DFT results

We ran r2SCAN+rVV10 on WP₂Se₇ (space group C2) and found that its unit-cell volume is 585.8 Å³, its number of atoms in the cell is 20 and its volume per atom is 29.29 Å³.
When barylite-1O (Be₂BaSi₂O₇) is calculated with r2SCAN+rVV10, the conventional cell volume (24 atoms) is 264.0 Å³.
We ran DFT-r2SCAN on Mg2MnGa3 (space group Cmcm) and found that its unit cell volume is 406.8 Å³, its number of atoms in the cell is 24 and its volume per atom is 16.95 Å³.
When La4Ti2SnO12 (space group R-3) is calculated with DFT-r2SCAN, the volume of the unit cell (hexagonal axes) is 724.5 Å³ and the number of atoms in the cell is 57.
When Ir₆Ba₄O₁₉ (space group I23) is calculated with DFT-r2SCAN, the cell volume is 839.8 Å³ and the number of atoms in the cell is 58.
We ran optB88-vdW on ZrZnAl2 (space group P4/mmm) and found that its cell volume is 67.93 Å³, its number of formula units Z is 1 and its volume per atom is 16.98 Å³.
When MoCuKS₄ (space group I4̄) is calculated with DFT-r2SCAN, the volume of the unit cell is 349.4 Å³ and the number of formula units Z is 2.
When LiInSi (space group F-43m) is calculated with DFT-r2SCAN, the cell volume V is 241.9 Å³ and the number of formula units Z is 4.
When Sn₃Si₅ (space group P4̄3m) is calculated with DFT-PBE, the cell volume (8 atoms) is 206.4 Å³ and the volume per atom is 25.80 Å³.
We ran r2SCAN+U on Zn3V5O15 (space group P-1) and found that its volume of the unit cell is 597.1 Å³, its number of formula units Z is 2 and its volume per atom is 12.98 Å³.
When monoclinic ZrO₂ (space group P2₁/c) is calculated with SevenNet-0 (machine-learned potential), the unit cell volume is 146.6 Å³, the number of atoms in the cell is 12 and the volume per atom is 12.22 Å³.
We ran MACE-MPA-0 (machine-learned potential) on Ti4Ni2P3 (space group Amm2) and found that its volume of the conventional unit cell (Z = 2) is 236.9 Å³.
We ran MACE-MPA-0 (machine-learned potential) on SnHfZn₂O₆ (space group P2₁/c) and found that its unit cell volume is 230.0 Å³ and its number of atoms in the cell is 20.
We ran vdW-DF2 on Ga4BP5 (space group R3m) and found that its unit cell volume (hexagonal axes, Z = 3) is 608.1 Å³.
We ran DFT-r2SCAN on HfPbO₃ (space group R3̄) and found that its cell volume V (hexagonal axes) is 522.7 Å³, its number of atoms in the cell is 30 and its volume per atom is 17.42 Å³.
We ran r2SCAN+rVV10 on SnTe₂ (space group I4/mcm) and found that its conventional cell volume is 379.1 Å³ and its number of formula units Z is 4.
When Te (space group I422) is calculated with r2SCAN+rVV10, the volume of the conventional unit cell (16 atoms) is 824.5 Å³.
When AuNiTi₂ (space group P4mm) is calculated with DFT-PBEsol, the unit cell volume is 59.02 Å³ and the number of atoms in the cell is 4.
When zincblende HgTe is calculated with DFT-r2SCAN, the unit-cell volume (8 atoms) is 284.7 Å³.
When NbO2I (space group Pnma) is calculated with r2SCAN+rVV10, the conventional cell volume is 338.7 Å³ and the number of atoms in the cell is 16.
We ran DFT-HSE06 on LiBO2 (space group I-42d) and found that its unit cell volume (Z = 4) is 113.6 Å³ and its volume per atom is 7.100 Å³.
When ZnMg₃O₂S₂ (space group C2) is calculated with HISS, the unit cell volume is 255.1 Å³, the number of formula units Z is 2 and the volume per atom is 15.95 Å³.
We ran optB86b-vdW+U on LuZr2N3 (space group P-3m1) and found that its volume of the conventional unit cell is 74.00 Å³ and its number of atoms in the cell is 6.
When Ga₃InN₃Sb (space group P3m1) is calculated with DFT (LDA), the unit cell volume (8 atoms) is 128.7 Å³.
When CoCO₃ (space group R3̄c) is calculated with revTPSS, the unit-cell volume (hexagonal axes) is 279.9 Å³ and the number of formula units Z is 6.
We ran PET-OMAD-S (machine-learned potential) on SnWTe4 (space group P2/m) and found that its unit cell volume (Z = 1) is 168.2 Å³.
We ran MACE-MPA-0 (machine-learned potential) on AlGaInSb₃ (space group Cm) and found that its unit cell volume (Z = 2) is 381.0 Å³ and its volume per atom is 31.75 Å³.
When Zn₃Mg₂Te₅ (space group R3m) is calculated with DFT-PBEsol, the unit cell volume (hexagonal axes) is 899.4 Å³, the number of formula units Z is 3 and the volume per atom is 29.98 Å³.
When RbBi2 (space group Fd-3m) is calculated with RPBE, the volume of the conventional unit cell is 960.7 Å³ and the number of atoms in the cell is 24.
We ran optB88-vdW on CrTi₂Mg (space group P4/mmm) and found that its volume of the conventional unit cell is 66.81 Å³ and its number of atoms in the cell is 4.
We ran DFT-PBE on quaternary Heusler CoFeVSi and found that its unit cell volume (16 atoms) is 180.3 Å³.
We ran r2SCAN+D4 on AgSrO₂ (space group P4/mmm) and found that its conventional cell volume (Z = 1) is 58.63 Å³.